First-principles data

## rhombohedral Tl7Cs2F9 [R3, No. 146]
HSE06 results
theoretical min. direct gap: 4.13 eV